Co2TiSi2 (space group I4/mmm, no. 139); vdW-DF3-opt2; volume: 13 Å³/atom